Compound & Space group & Case & Functional & Result \\
\hline
CuNi2Al3 & P4/mmm & - & sX-LDA & calculated energy gap 0.00 eV \\
orthorhombic Mo₂C(010)/cubic Al(110) junction & - & - & r2SCAN+rVV10 & separation work 3.77 J/m²; minimum distance across the interface d_min 1.96 Å; work function difference (Mo₂C minus Al) 0.24 eV \\
Ag₂MgP₂S₆ & C2/c & electrons & HSE06+SOC & S (600 K, doping 1e+18 cm⁻³) -529 μV K⁻¹; S (600 K, doping 1e+19 cm⁻³) -333 μV K⁻¹; S (600 K, doping 1e+20 cm⁻³) -152 μV K⁻¹; S (600 K, doping 1e+21 cm⁻³) -49 μV K⁻¹ \\
CuAu₁₄In & Amm2 & - & r²SCAN & DOS at the Fermi level 0.31 per eV per atom \\